FeWTa₁₄ (No. 65) by DFT (r2SCAN) -> mean Bader charge (Ta) 0.12 e, mean Bader charge (W) -0.97 e, mean Bader charge (Fe) -0.65 e
SrNiIO6 (C2) by DFT (r2SCAN) -> site moments (Ni) 0.86 μB
Ni₄CoFe₅ (No. 83) by MEAM (force field) (remark: doubtful: it relaxed to a cell whose proportions differ from the given one's by over 8%; without LO-TO splitting) -> top optical phonon 285 cm-1
LiMg2RuH7 (P63/mmc), holes by r2SCAN + SOC (remark: The holes are so heavy that they may hop rather than move in bands, which the calculation assumes) -> highest power factor over relaxation time (300 K) 12 ×10¹⁰ W/(m K² s), highest power factor over relaxation time (600 K) 15 ×10¹⁰ W/(m K² s), highest power factor over relaxation time (900 K) 16 ×10¹⁰ W/(m K² s)
EuNa₄Si₂Po₆ (No. 5) by r2SCAN+rVV10 -> sizes of spin moments (with spin-orbit coupling, Eu) 6.90 μB, net spin moment (with spin-orbit coupling) 6.99 μB per formula unit
Y2Au (Pnma) by DFT (r2SCAN) -> plasma energy 2.4 eV, root mean square Fermi speed 0.26 ×10⁶ m/s, states of both spins at Fermi level 0.87 per eV per atom, electron phonon coupling lambda 0.45, transport electron phonon coupling 0.46, phonon energy below which half of the transport coupling lies 11 meV
B2 RhHf by DFT (r2SCAN) -> wavelength (dip in reflectance) 530 nm, reflectance (dip in reflectance) 25 %
Sn₅Rb₆I₆F₁₀ (No. 12) by r2SCAN+rVV10 -> nearest neighbours (Sn–F) 2.06 Å, nearest neighbours (Rb–F) 2.74 Å, nearest neighbours (Sn–I) 3.14 Å
Sn₂Zn₂AsP₃ (No. 5), electron transport by HSE06 + SOC -> highest power factor over relaxation time (300 K) 15 ×10¹⁰ W/(m K² s), highest power factor over relaxation time (600 K) 56 ×10¹⁰ W/(m K² s), highest power factor over relaxation time (900 K) 100 ×10¹⁰ W/(m K² s)
InPO₄(001)/GeSe(100) by r2SCAN+rVV10 -> shortest distance across 1.85 Å
RhAuS₂ (No. 166) by r2SCAN + SOC (remark: The undoped crystal's own electrons and holes change the coefficient by 10 μV/K or more up to 10¹⁸ per cm³ at 600 K and up to 10¹⁹ at 900 K, and the second set's often at heavier doping and lower temperature too. Those values, of which some even have their sign reversed, hang on the gap, and on giving electrons and holes the same relaxation time. r2SCAN usually makes a gap too narrow. HSE06 gives these bands a gap of 1.53 eV) -> undoped Seebeck coefficient (a, 600 K) -520 μV/K, undoped Seebeck coefficient (a, 900 K) -351 μV/K, undoped Seebeck coefficient (c, 600 K) -331 μV/K, undoped Seebeck coefficient (c, 900 K) -227 μV/K
Pd₅CaSi₂ (No. 71) by DFT (r2SCAN) -> field gradient Vzz (Ca) -1.07 ×10²¹ V/m², field gradient's asymmetry (Ca) 0.97, quadrupole coupling size (Ca) 1.06 MHz, highest NQR line (Ca) 0.204 MHz, field gradient Vzz (Si) 3.27 ×10²¹ V/m², field gradient's asymmetry (Si) 0.13
Al₆IrLa (No. 123) by DFT (r2SCAN) -> lattice constant a 4.293 Å, lattice constant c 8.407 Å, density 5.284 g/cm³, mean distance to the nearest neighbour 2.622 Å
AlZnCuSe₃ (No. 20) by hybrid DFT (HSE06) -> calculated band gap 2.2 eV
IrRuBa₂Ge₂ (No. 115) by r2SCAN+rVV10 -> field gradient Vzz (Ba) -2.06 ×10²¹ V/m², field gradient's asymmetry (Ba) 0.40, quadrupole coupling size (Ba) 11.7 MHz, highest NQR line (Ba) 6.02 MHz, field gradient's asymmetry (Ru) 0.00
Tl5PuSe4 (C2/m) by r2SCAN+rVV10 -> energy of formation -0.8 eV/atom
indium tantalate (InTaO₄) (No. 65) by DFT (r2SCAN) (remark: has imaginary modes) -> most imaginary phonon frequency -12 cm-1, highest phonon frequency 827 cm-1, highest longitudinal phonon frequency at gamma 813 cm-1
WMo₃N₄ (No. 187) by PBEsol+DMFT -> largest lasting moment of a d shell in the paramagnet 0.097 μB, largest instantaneous moment of a d shell 1.701 μB, mass enhancement of the quasiparticles 1.088
ZrScN₂ (No. 123) by DFT (r2SCAN) -> energy of formation -2.1 eV/atom
Ta₂Ca₃O₈ (No. 15), electron transport by r2SCAN + SOC (remark: The electrons are so heavy that they may hop rather than move in bands, which the calculation assumes) -> Seebeck coefficient at 900 K (doping 1e+18 per cm³) -839 μV/K, Seebeck coefficient at 900 K (doping 1e+19 per cm³) -641 μV/K, Seebeck coefficient at 900 K (doping 1e+20 per cm³) -442 μV/K, Seebeck coefficient at 900 K (doping 1e+21 per cm³) -245 μV/K
PdNiO₃ (No. 65) by DFT (r2SCAN) -> largest atomic moment 0.62 μB, magnetisation 0.04 T, size of the spin polarisation at Fermi level 57 %
NpO₂Br₂ (No. 139) by r2SCAN+rVV10 -> distance to the next valence band of its spin 0.00 eV
molybdenum dinitride (MoN₂) (No. 187) by Boltzmann equation in r2SCAN -> share of the lattice thermal conductivity that is tunnelling between modes at 300 K by the Boltzmann equation in r2SCAN 0.01 %, ratio of the best direction's lattice thermal conductivity to the worst's at 300 K by the Boltzmann equation in r2SCAN 1.27, lattice thermal conductivity in its worst direction at 300 K by the Boltzmann equation in r2SCAN 143.19 W/(m K), mean width of the phonons, as a share of their frequency, at 300 K by the Boltzmann equation in r2SCAN 0.20 %, mean lattice thermal conductivity in r2SCAN at 300 K 155.85 W/(m K)
InZn₇Ba₂ (No. 115) by DFT (r2SCAN) -> quadrupole coupling size (In) 134 MHz, highest NQR line (In) 22.3 MHz